First-principles data

Within r2SCAN+rVV10, C11H8Cl2N2O2 (No. 2) is found to have a mean electron mass of 2.90 electron masses. C14H13BrN2O2S (P-1) was studied in r2SCAN+rVV10, where its mean electron mass equals 7.70 electron masses. PbCd3S3Se (No. 160) was studied in PBEsol+D3(BJ), where its mean electron mass equals 0.25 electron masses. Within hybrid DFT (HSE06), CsYCdCl6 (P312) (on the lattice of CsScCdCl6) is found to have a mean electron mass of 0.68 electron masses. CrHPO3·2H2O (No. 19) was studied in r2SCAN+U, where its mean electron mass equals 7.30 electron masses. Within LAK, AlAsSiS (No. 156) is found to have a mean electron mass of 0.56 electron masses. NaCd2ScCl8 (No. 10) was studied in r2SCAN+rVV10, where its mean electron mass equals 1.40 electron masses. Within TASK, Li2HgSiS2Se2 (No. 42) is found to have a mean electron mass of 0.27 electron masses. SrCa5S6 (No. 12) was studied in DFT (r2SCAN), where its mean electron mass equals 0.43 electron masses. Within r2SCAN+rVV10, Na4TlBr5 (No. 71) is found to have a mean electron mass of 1.10 electron masses. Within DFT (r2SCAN), RbCa2IO6 (No. 58) is found to have a mean electron mass of 0.68 electron masses. Within LAK, NaNbTe2 (No. 187) is found to have a mean electron mass of 0.55 electron masses. NdAgP4O12 (P21/c) was studied in DFT (r2SCAN), where its mean electron mass equals 0.63 electron masses. SrCa4(PO4)3F (P63) was studied in DFT (r2SCAN), where its mean electron mass equals 0.53 electron masses. Sr3Cr2O8 (No. 5) was studied in r2SCAN+U, where its mean electron mass equals 7.30 electron masses. Within DFT (r2SCAN), RbRuTeO6 (No. 149) is found to have a mean electron mass of 2.70 electron masses. KTlSiSeS2 (No. 12) was studied in r2SCAN+rVV10, where its mean electron mass equals 1.10 electron masses. BiSb3S2Te4 (R3m) was studied in rVV10, where its mean electron mass equals 0.20 electron masses. Within r2SCAN+U, LuUO4 (No. 166) is found to have a mean electron mass of 9.50 electron masses. Within DFT (r2SCAN), CsPt(HF2)F4 (No. 5) is found to have a mean electron mass of 7.50 electron masses. Li3MnO2F2 (No. 65) was studied in r2SCAN+U, where its mean electron mass equals 2.70 electron masses. Sr2Cu(HSeO3)2(SeO3)2 (No. 2) was studied in DFT (r2SCAN), where its mean electron mass equals 11.00 electron masses. Within r2SCAN+U, NiFe2(PO4)2 (P21) is found to have a mean electron mass of 9.80 electron masses. Within DFT (r2SCAN), Li2SrNiH8 (P-3m1) is found to have a mean electron mass of 0.49 electron masses. MoF3 (molybdenum trifluoride) (No. 167) was studied in r2SCAN+U, where its mean electron mass equals 1.30 electron masses. C10H10Cl2N2OS (No. 2) was studied in r2SCAN+rVV10, where its mean electron mass equals 7.90 electron masses. Rb2PbU3O12 (R-3m) was studied in DFT (r2SCAN), where its mean electron mass equals 5.90 electron masses. Ca2BiInO6 (No. 148) was studied in DFT (r2SCAN), where its mean electron mass equals 0.46 electron masses. Within DFT (r2SCAN), Li4PaSe4 (No. 12) is found to have a mean electron mass of 8.60 electron masses. SrGaAlS4 (No. 125) was studied in r2SCAN+D3(BJ)-ATM, where its mean electron mass equals 0.39 electron masses. Within DFT (r2SCAN), K2TlAcO4 (No. 10) is found to have a mean electron mass of 0.36 electron masses. CsKPdSi2 (P-6m2) was studied in vdW-DF-C09, where its mean electron mass equals 0.36 electron masses.